Calculated properties

[r²SCAN] GeSi2N4 (Fd-3m): energy of formation = -0.80 eV/atom
[PET-OMat-S (machine-learned potential)] ZrNiCuIn (F-43m): energy of formation = -0.35 eV/atom
[AM05] MoVSb₄ (Cm): energy of formation = -0.06 eV/atom
[SevenNet-l3i5+D3(BJ) (machine-learned potential)] SP₂O₆F₂ (P3̄): energy of formation = -1.62 eV/atom
[SevenNet-0 (machine-learned potential)] Ga₂Sr₃S₆ (I4/mmm): energy of formation = -1.39 eV/atom
[PBEsol+D3] Al₇P₄Sb₃ (R3m) (remark: doubtful: it includes the strain energy of another functional's geometry): energy of formation = -0.29 eV/atom
[r²SCAN] InCu₅Y₁₂ (Immm): energy of formation = -0.21 eV/atom
[r²SCAN] HoMn2 (Fd-3m): energy of formation = -0.11 eV/atom
[r²SCAN] Cs2ZnSn (Cmcm): energy of formation = -0.26 eV/atom
[r²SCAN] Rh₂NiMn (P4/mmm): energy of formation = -0.18 eV/atom
[r2SCAN+U] Li₂FeAsO₇C (P2₁/m): energy of formation = -1.80 eV/atom
[r²SCAN] LaKTe₂ (R3̄m): energy of formation = -1.77 eV/atom